Calculated properties

triclinic As1 Bi1 Mn1 O5 (P-1) by r2SCAN+U => C45 6.5 GPa, C46 6.0 GPa, C56 7.7 GPa
Ca(H2PO4)2·H2O (P-1) by r2SCAN+rVV10 => C11 84.0 GPa, C12 24.4 GPa, C13 46.3 GPa, C22 67.9 GPa, C23 27.4 GPa, C33 66.8 GPa
monoclinic Al1 Ca1 O6 Sc1 Si1 (C2) by r2SCAN meta-GGA => C46 4.4 GPa
triclinic Ba1 F12 Nb2 (P1) by r2SCAN meta-GGA => C24 3.5 GPa, C25 3.0 GPa, C26 1.2 GPa, C34 2.2 GPa, C35 6.1 GPa, C36 -2.8 GPa
monoclinic ordered ZnSnSb1.5As0.5 (C2) by r2SCAN+rVV10 => C44 38.0 GPa, C55 26.2 GPa, C66 37.6 GPa, C15 -8.4 GPa, C25 -0.1 GPa, C35 8.7 GPa
orthorhombic Ge6 Ta2 Ti1 (C222) by r2SCAN meta-GGA => C44 103 GPa, C55 103 GPa, C66 121 GPa
tetragonal Mn1 Pt6 Sc1 (P4/mmm) by r2SCAN meta-GGA => C11 313 GPa, C12 178 GPa, C13 176 GPa, C33 316 GPa, C44 115 GPa, C66 116 GPa
Ca3C3S (Cm) by r2SCAN meta-GGA => C44 21.4 GPa, C55 37.8 GPa, C66 42.7 GPa, C15 5.7 GPa, C25 2.6 GPa, C35 -4.0 GPa